Calculated properties

Calculations on rhombohedral Sr₃Pd₇Pt₂ in R3̄m with DFT (r2SCAN) yield a R at λ = 450 nm of 52 %, a R at λ = 550 nm of 57 %, a R at λ = 633 nm of 56 % and a R at λ = 650 nm of 56 %. With DFT (r2SCAN), we obtain for orthorhombic DyCd₃ in Cmcm a R at λ = 450 nm of 52 %, a R at λ = 550 nm of 60 %, a R at λ = 633 nm of 62 % and a R at λ = 650 nm of 63 %. Calculations on cubic Y₂PdAl in Fm3̄m with DFT (r2SCAN) yield a R at λ = 450 nm of 33 %, a R at λ = 550 nm of 39 %, a R at λ = 633 nm of 45 % and a R at λ = 650 nm of 46 %. Calculations on trigonal ScZr₃C₂ in P3̄m1 with DFT (r2SCAN) yield a R at λ = 450 nm of 35 %, a R at λ = 550 nm of 29 %, a R at λ = 633 nm of 39 % and a R at λ = 650 nm of 41 %. Calculations on orthorhombic Y₂NiGa₃ in Pmm2 with DFT (r2SCAN) yield a R at λ = 450 nm of 42 %, a R at λ = 550 nm of 47 %, a R at λ = 633 nm of 60 % and a R at λ = 650 nm of 61 %. With DFT (r2SCAN), we obtain for tetragonal CrAgAu₆ in P4/mmm a R at λ = 450 nm of 53 %, a R at λ = 550 nm of 63 %, a R at λ = 633 nm of 74 % and a R at λ = 650 nm of 75 %. With DFT (r2SCAN), we obtain for orthorhombic Y₂ZnSnGe in Pmmn a R at λ = 450 nm of 44 %, a R at λ = 550 nm of 51 %, a R at λ = 633 nm of 52 % and a R at λ = 650 nm of 53 %. Calculations on monoclinic Au₅In₂Ge₂ in C2/m with DFT (r2SCAN) yield a R at λ = 450 nm of 71 %, a R at λ = 550 nm of 71 %, a R at λ = 633 nm of 70 % and a R at λ = 650 nm of 71 %.